orthorhombic LaLuS3 (space group Pnma) by Boltzmann equation in r2SCAN => mean lattice thermal conductivity at 300 K by the Boltzmann equation in r2SCAN 1.91 W/(m K)
tetragonal CdAs2 (space group I4122), ε_biax = -0.8% in the (001) plane by PBEsol => strain normal to the (001) plane 0.666 %
monoclinic Sn5O6 (space group P21/c) by HSE06@PBE => calculated band gap 2.4 eV
tetragonal Ag2SiP2 (space group I-42d) by HSE06 => calculated least direct gap 0.63 eV
BaSc2ZrTe6 (space group P312) by r2SCAN+rVV10 => density 4.89 g/cm³, energy above competing phases 54 meV/atom, cohesive energy 4.60 eV/atom
K3NiSiO5 (space group P1) by r2SCAN+U => volume 18 Å³ per atom
cubic KTcO3 (space group Pm-3m) by r2SCAN => density 5.23 g/cm³, energy above competing phases -1 meV/atom, cohesive energy 4.93 eV/atom, states at Fermi level 0.28 per eV per atom
orthorhombic Nb3B4 (space group Immm) by r2SCAN => bulk modulus 284 GPa, shear modulus 214 GPa, Young's modulus 513 GPa